Simulation summary

LuMoO4 (space group C2/c, #15) by r²SCAN+U → 50 K vibrational entropy 7.2 J/(mol K), 100 K vibrational entropy 28.8 J/(mol K), 200 K vibrational entropy 76.8 J/(mol K), 298 K vibrational entropy 117.6 J/(mol K), 600 K vibrational entropy 207.0 J/(mol K), 1000 K vibrational entropy 279.6 J/(mol K)
Nb5Ga13 (space group Cmmm, #65) by r2SCAN → hull distance 0.0 meV atom⁻¹, atomization energy per atom 4.20 eV per atom, total DOS at the Fermi energy 0.29 per eV per atom, unrenormalised electronic heat capacity coefficient 12.4 mJ/(mol K²), mass per unit volume 7.96 g/cm³